| compound | symmetry | system | method | remark | result | observed |
|---|---|---|---|---|---|---|
| monoclinic Ba2Mg2P3 | C2/m | for T = 300 K | r²SCAN+rVV10 | - | median free path of the heat carriers 58 nm; median phonon group velocity (heat-carrying modes) 2.6 km/s; median heat-carrier lifetime 22 ps | - |
| FeC2O4·2H2O | C2/c | - | r²SCAN+U+rVV10 | - | MFA critical temperature Tc 23 K; Weiss constant θ -23 K; magnon band width 2.9 meV; maximum magnon velocity v_max 2.4 km/s | - |
| monoclinic Ti4Mo2In3C3 | C2/c | - | r2SCAN | - | density of electronic states at εF 0.40 per eV per atom | - |
| Ag2Ti4O9 | C2/m | Ti vacancy, site 4i at 0.3 0 0.61 | r²SCAN with HSE06 band edges | - | unpaired electron count at charge -3 1; unpaired electron count at charge -4 0.00 | - |
| tetragonal UGeO4 | I4_1/amd | - | r²SCAN+U | - | calculated minimum direct band gap 1.58 eV | - |
| monoclinic MgZn(SO4)2 | P2_1/c | p-type transport | r²SCAN with spin–orbit coupling | - | Seebeck coefficient S at room temperature and doping concentration 1e+18 cm⁻³ 781 μV K⁻¹; Seebeck coefficient S at room temperature and doping concentration 1e+19 cm⁻³ 582 μV K⁻¹; Seebeck coefficient S at room temperature and doping concentration 1e+20 cm⁻³ 385 μV K⁻¹; Seebeck coefficient S at room temperature and doping concentration 1e+21 cm⁻³ 194 μV K⁻¹ | - |
| hexagonal Fe2Ga2S5 | P6_3/mmc | - | r²SCAN+rVV10 | - | sliding energy barrier 1.38 meV/Å²; interlayer slip barrier (harder-to-shear interface if there are two) 1.38 meV/Å² | - |
| Ag2BeSnTe4 | I-42m | - | r²SCAN+rVV10 | without scattering by electrons | lattice contribution to the thermal conductivity along a at room temperature (Boltzmann transport, r2SCAN functional) 2.19 W/(m K); κ_lat,b (300 K, BTE, r2SCAN) 2.19 W/(m K); c-axis κ_lat at room temperature from first-principles Boltzmann transport (r²SCAN) 1.49 W/(m K); average lattice thermal conductivity κL at room temperature without isotope scattering (Boltzmann transport equation, r2SCAN) 1.97 W/(m K); maximum directional lattice thermal conductivity at room temperature from the Boltzmann transport equation with r2SCAN 2.19 W/(m K) | - |
| trigonal Sn5C3Ge2 | P3m1 | neutral vacancy on the Ge sublattice (site 1 of 2), 30-atom supercell | r2SCAN | - | density of states within about 0.4 eV of the Fermi energy 0.149 states/eV per atom | - |
| hexagonal Hf4InC2Bi | P-6m2 | - | r2SCAN | - | number of electrons in occupied 5d states per Hf atom 3.0; number of electrons in occupied 5s states per In atom 1.2; centre of gravity of the occupied In 5s states with respect to the Fermi energy -5.54 eV; number of electrons in occupied 5p states per In atom 2.2; centre of gravity of the occupied In 5p states with respect to the Fermi energy -2.62 eV; number of electrons in occupied 2p states per C atom 3.3 | - |
| monoclinic MgAs4 | P2_1/c | - | r2SCAN | - | second-order elastic constant C46 -1.4 GPa | - |
| cubic Sr2ZrTiO6 | Fm-3m | - | r2SCAN | - | NN Ti–O separation 1.95 angstrom; NN Zr–O separation 2.07 angstrom; NN Sr–O separation 2.85 angstrom | - |
| La2Rh3Ir | R-3m | - | r2SCAN | - | principal EFG component Vzz at the La site 1.42 ×10²¹ V/m²; ηQ(La) 0.00; abs(CQ) for La 7.07 MHz; max. NQR freq. (La) 1.52 MHz; principal EFG component Vzz at the Rh site -9.49 ×10²¹ V/m²; ηQ(Rh) 0.07 | - |
| trigonal BiGeTe3 | P-31m | (0001)-oriented surface | r²SCAN+rVV10 | - | surface formation energy 0.14 J/m² | - |
| rhombohedral ZnS2C2O6F6 | R-3 | - | rVV10 | - | average electron effective mass 1.36 mₑ | - |
| cubic V6RuGa | Pm-3 | - | r2SCAN | - | unscreened intraband plasma energy 3.29 eV; lowest plasmon excitation energy 17.98 eV; Q_LSP (−ε′/ε″) at 633 nm 0.31; total solar absorptance of an opaque surface 33 %; daylight transmission at 10 nm thickness 15 %; mean interband ε″ (800–2500 nm) 71 | - |
| La2GaAlO6 | R-3 | - | HSEsol | - | ΔEf -3.23 eV per atom | - |
| triclinic Ti2TaMoC3 | P-1 | P-1 chemical order, 80% hetero-pairs | PET-MAD-S 1.6 (machine-learned potential) | - | V/N 11.8 Å³/atom | - |
| monoclinic CdMnBr4 | P2/m | - | r²SCAN+U+rVV10 | - | electron effective mass along [001] 0.32 mₑ; electron mass parallel to the b-axis 0.35 mₑ; a-axis electron effective mass 0.52 mₑ | - |
| tetragonal MgMnCu4Al2 | P4/mmm | - | r²SCAN with spin–orbit coupling | - | μ_orb of Cu (spins ∥ c) 0.002 Bohr magnetons; orbital moment μL of Cu for spins parallel to the a axis 0.002 Bohr magnetons | - |
| orthorhombic Sr3As4S9 | Pna2_1 | - | r2SCAN | - | distance to the convex hull 5 meV/atom; cohesive energy 3.76 eV per atom; ρ 3.58 g/cm³ | - |
| coesite (SiO2) | C2/c | - | HSE06 | - | calculated bandgap energy 7.71 eV | SiO2 (quartz, P3121): band gap = 9.0 eV (approximate) |
| tetragonal TiHfCN | P4/mmm | neutral native C interstitial, 32-atom supercell | PBEsol | - | density of states within about 0.4 eV of the Fermi energy 0.289 states/eV per atom | - |
| trigonal Rb2PdNiH6 | P-3m1 | - | HSE06 | - | average electron effective mass 0.31 mₑ | - |